Computed values

formula  space group  system  method  result  observed
monoclinic lithium aluminium chloride  P2/c  -  r2SCAN+rVV10  density 2.47 g/cm³; energy above competing phases 50 meV/atom; cohesive energy 3.67 eV/atom  -
monoclinic Cu2 Se3 Si1  Cc  -  r2SCAN meta-GGA  density 5.25 g/cm³; energy above competing phases 17 meV/atom; cohesive energy 3.69 eV/atom  density 5.237 g/cm³ (β, monoclinic, X-ray density)
rhombohedral Au1 I1 N2 Sr4  R$\bar{3}$m  -  r2SCAN meta-GGA  density 5.68 g/cm³; energy above competing phases 7 meV/atom; cohesive energy 3.70 eV/atom  -
Heusler Co2FeSn  Fm-3m  -  r2SCAN meta-GGA  density 9.17 g/cm³; energy above competing phases 59 meV/atom; cohesive energy 4.40 eV/atom; states at Fermi level 0.14 per eV per atom  -
CsRb2Bi  P63mc  -  r2SCAN+rVV10  density 4.06 g/cm³; energy above competing phases 33 meV/atom; cohesive energy 1.73 eV/atom  -
cubic Nb1 W3  Fm$\bar{3}$m  -  GGA-PBEsol  density 16.66 g/cm³; mean distance to the nearest neighbour 2.753 Å; lattice constant a 6.357 Å; mean distance from Nb to its 8 nearest neighbours 2.753 Å; mean distance from W to its 8 nearest neighbours 2.753 Å  -
tetragonal Ge1 Si1 V1  I4mm  -  GGA-PBEsol  density 6.275 g/cm³; mean distance to the nearest neighbour 2.577 Å; lattice constant a 3.177 Å; lattice constant c 7.954 Å; mean distance from the V site to its 10 nearest neighbours 2.610 Å  -
monoclinic N2 Na2 O5  C2  -  GGA-PBEsol  density 2.16 g/cm³  -
orthorhombic Ge1 H1 Sc1  Pnma  -  r2SCAN meta-GGA  density 4.97 g/cm³; energy above competing phases 48 meV/atom; cohesive energy 4.04 eV/atom; states at Fermi level 0.24 per eV per atom  -
vacancy-ordered double perovskite Cs2SnCl6  Fm-3m  -  GGA-PBE  density 3.19 g/cm³; cohesive energy 3.03 eV/atom  -
cubic Mg1 Sn1 Zn1  F$\bar{4}$3m  -  GGA-PBE  density 5.13 g/cm³; energy above competing phases 16 meV/atom; cohesive energy 2.03 eV/atom; states at Fermi level 0.24 per eV per atom  -
LaSeCl  Pnma  -  r2SCAN+rVV10  density 5.59 g/cm³; cohesive energy 5.36 eV/atom  -
monoclinic B2 Ba2 Cd1 O6  C2/m  -  r2SCAN meta-GGA  density 5.58 g/cm³; energy above competing phases -33 meV/atom; cohesive energy 5.84 eV/atom  -
CrIBr2  P1  -  r2SCAN+rVV10  density 4.79 g/cm³; cohesive energy 2.96 eV/atom  -
orthorhombic Nb1 S2 Ti1  Pmm2  no spin  r2SCAN meta-GGA  density 5.59 g/cm³; cohesive energy 5.63 eV/atom; states at Fermi level 0.56 per eV per atom  -
Ti2Ni3Ga  P-3m1  -  r2SCAN meta-GGA  density 7.37 g/cm³; energy above competing phases 17 meV/atom; cohesive energy 4.86 eV/atom; states at Fermi level 0.43 per eV per atom  -
cubic Cu1 Ge1 Mn1  F$\bar{4}$3m  -  r2SCAN meta-GGA  density 6.74 g/cm³; cohesive energy 3.75 eV/atom; states at Fermi level 0.22 per eV per atom  -
orthorhombic Np1 Si1  Pnma  -  r2SCAN meta-GGA  density 9.74 g/cm³; energy above competing phases -62 meV/atom; cohesive energy 5.14 eV/atom; states at Fermi level 0.61 per eV per atom  -
cubic Eu1 N2 Ti1  Fd$\bar{3}$m  -  r2SCAN meta-GGA  density 7.70 g/cm³; energy above competing phases 148 meV/atom; cohesive energy 5.62 eV/atom; states at Fermi level 0.50 per eV per atom  -
tetragonal As1 Na1 Ni1  P4/nmm  -  r2SCAN+rVV10  density 4.95 g/cm³; energy above competing phases 14 meV/atom; cohesive energy 3.45 eV/atom; states at Fermi level 0.69 per eV per atom  -
LuZrTe  P4/nmm  -  r2SCAN+rVV10  density 9.21 g/cm³; energy above competing phases 30 meV/atom; cohesive energy 5.21 eV/atom; states at Fermi level 0.51 per eV per atom  -
orthorhombic potassium tetracyanothallate(III)  Cmmm  -  r2SCAN meta-GGA  density 2.46 g/cm³; energy above competing phases 546 meV/atom; cohesive energy 4.86 eV/atom  -
hexagonal Ca1 Cu1 P1  P6$_{3}$/mmc  -  r2SCAN meta-GGA  density 4.07 g/cm³; cohesive energy 4.12 eV/atom; states at Fermi level 0.04 per eV per atom  -
monoclinic Ag1 Cl1 Sb2 Se3  P2$_{1}$/m  -  r2SCAN+rVV10  density 5.70 g/cm³; energy above competing phases 46 meV/atom; cohesive energy 2.97 eV/atom  -